crystal; symmetry; case; observed; functional; remark; result
Rb₂UI₂Br₄; C2/m, no. 12; -; -; r2SCAN+U; -; net magnetization 0.22 μ_B/atom
SrHCl₃; P2₁/c, no. 14; -; -; DFT (r2SCAN); -; volume 23.9 Å³/atom
dittmarite-type KH₂MnPO₅; -; (100) slab, 5.7 Å film; -; DFT (PBEsol); not the ground state; maximum local spin moment 3.894 μB
rubidium tetraperoxoniobate; I4̄2m, no. 121; -; -; DFT (r2SCAN); -; "mean on-site force constant Φ_ii of Rb 41 N/m; mean on-site force constant Φ_ii of Nb 684 N/m; mean on-site force constant Φ_ii of O 216 N/m"
BaRh2Si2; P21/c; (110) surface; -; DFT (r2SCAN); -; work function Φ 2.54 eV
TlRuF₅; C2/c, no. 15; -; -; DFT (r2SCAN); -; "convex hull distance ΔE_hull 12 meV/atom; cohesion energy 3.85 eV/atom; theoretical density 5.83 g cm⁻³; DFT+SOC formation energy -1.995 eV/atom"
HfTa₂Sb; Cmcm, no. 63; -; -; DFT (r2SCAN); -; "reflectance at a wavelength of 450 nm 45 %; reflectance at a wavelength of 550 nm 48 %; reflectance at a wavelength of 633 nm 52 %; reflectance at a wavelength of 650 nm 53 %"
AgBr₄Cl; P1̄, no. 2; -; -; r2SCAN+rVV10; -; "convex hull distance ΔE_hull 70 meV/atom; cohesion energy 1.90 eV/atom; theoretical density 4.39 g cm⁻³"
YGaF₆; Fm3̄m, no. 225; (110) slab, terminated by 2 F over YGaF₂; -; DFT (r2SCAN); -; γ_surf 1.31 J/m²
Ca₂Pd₃Zn; R3̄m, no. 166; -; -; DFT (r2SCAN); -; N(E_F) 0.30 per eV per atom
cubic BAs; F-43m; -; zone-centre TO phonon 695 cm⁻¹ (zinc blende, Raman scattering); r2SCAN0; -; long-wavelength transverse optical (TO) phonon frequency 729 cm-1
MgVO₃; Cmcm, no. 63; +1.6% biaxial strain in the (100) plane; -; HISS; without LO-TO splitting; highest Γ-point phonon frequency 1023 cm-1
Ba₂Bi₂O₅; P2₁/c, no. 14; -; -; a symmetry test for polarity (on r2SCAN's structure); -; ideal switching field 0 MV/cm
Zn2Be11S12; C2; temperature: 300; -; Boltzmann equation in r2SCAN; -; "mean κ_lat at T = 300 K obtained by solving the phonon Boltzmann equation with r2SCAN force constants 22.44 W m-1 K-1; minimum over directions of the r2SCAN lattice thermal conductivity (LTC) at 300 K 4.37 W m-1 K-1; ratio of the largest to the smallest principal lattice thermal conductivity at 300 K calculated with r2SCAN 7.3; r2SCAN average phonon linewidth-to-frequency ratio at 300 K 0.7 %; off-diagonal share of the lattice thermal conductivity at 300 K from r2SCAN Boltzmann transport 2.76 %"
MnAlTeO₆; C2/c, no. 15; (010) slab, terminated by Al over 2 O and TeO₂, from the bulk band edges; -; r2SCAN+U; -; surface electron affinity χ 5.77 eV
TaPt₂; -; thin (001)-oriented layer, about 10 Å thick, with Ni for the outermost Pt; -; DFT (PBEsol); -; density of electronic states g(E) within roughly 0.2 eV on either side of the Fermi level 0.694 states/eV per atom